DFT results

amorphous Fe76B16Co8 was studied in DFT (r2SCAN) (remark: a learned potential made the glass), where its mass per unit volume equals 7.50 g/cc.
Within r2SCAN+rVV10, melt-quenched amorphous Hf₀.₆₁Nb₀.₃₄Si₀.₀₅Ox (remark: a learned potential made the glass) is found to have a mass per unit volume of 7.06 g/cc.
Within DFT (r2SCAN), Zn₂Ti₃O₈ (P1̄) is found to have a theoretical density of 5.00 g/cc, a decomposition energy ΔEd (compound minus competing phases) of 45 meV atom⁻¹ and an atomisation energy per atom of 5.83 eV atom⁻¹. When ZnTi1.5O4 (alloy, spinel, Fd-3m) is measured, the density is 4.52 g/cm³ (X-ray density).
BiInS2 (P3m1) was studied in r2SCAN+rVV10 (remark: elastically unstable), where its theoretical density equals 6.52 g/cc.
melt-quenched amorphous Sn₀.₆Zn₀.₃₃Al₀.₀₇Ox was studied in r2SCAN+rVV10 (remark: a learned potential made the glass), where its mass per unit volume equals 6.21 g/cc.
amorphous Ge30As25Se45 was studied in r2SCAN+rVV10 (remark: a learned potential made the glass), where its mass per unit volume equals 4.57 g/cc.
Within SCAN, ScAuGe (F4̄3m) is found to have a theoretical density of 8.83 g/cc.
NiAg71Al8 (Pm) was studied in DFT (r2SCAN), where its theoretical density equals 9.72 g/cc, its decomposition energy ΔEd (compound minus competing phases) equals 44 meV atom⁻¹, its atomisation energy per atom equals 2.97 eV atom⁻¹ and its density of states at the Fermi energy equals 0.27 per eV per atom.
MnFeCo₆ (P4/mmm) was studied in DFT (r2SCAN), where its theoretical density equals 8.51 g/cc, its decomposition energy ΔEd (compound minus competing phases) equals 28 meV atom⁻¹, its atomisation energy per atom equals 4.60 eV atom⁻¹ and its density of states at the Fermi energy equals 0.89 per eV per atom.
ScGaSb₂ (Pmn2₁) was studied in r2SCAN+rVV10, where its theoretical density equals 5.55 g/cc, its decomposition energy ΔEd (compound minus competing phases) equals 23 meV atom⁻¹, its atomisation energy per atom equals 3.85 eV atom⁻¹ and its density of states at the Fermi energy equals 0.09 per eV per atom.
Within DFT (r2SCAN), SrSb₂Te₄ (R3̄m) is found to have a theoretical density of 5.63 g/cc, a decomposition energy ΔEd (compound minus competing phases) of 61 meV atom⁻¹ and an atomisation energy per atom of 2.89 eV atom⁻¹.
Within DFT (r2SCAN), ZnCdSi2Ge2O10 (C2) is found to have a theoretical density of 5.242 g/cc, an average nearest-neighbor distance of 1.795 angstrom, an a-axis lattice constant of 6.755 angstrom, a b-axis length of 8.268 angstrom, a c of 6.827 angstrom and an angle β between the conventional lattice vectors a and c of 116.4 °.
MnPdSeO6 (P-31c) was studied in r2SCAN+U, where its theoretical density equals 5.70 g/cc and its decomposition energy ΔEd (compound minus competing phases) equals 77 meV atom⁻¹.
CuHfO₃ (P6₃cm) was studied in r2SCAN+U, where its theoretical density equals 8.50 g/cc and its decomposition energy ΔEd (compound minus competing phases) equals 92 meV atom⁻¹.
Ga₃O₄ (R3m) was studied in DFT (r2SCAN), where its theoretical density equals 5.54 g/cc, its decomposition energy ΔEd (compound minus competing phases) equals 64 meV atom⁻¹ and its atomisation energy per atom equals 4.77 eV atom⁻¹.
Within DFT (r2SCAN), CaAg₇F₁₂ (Immm) is found to have a theoretical density of 5.57 g/cc.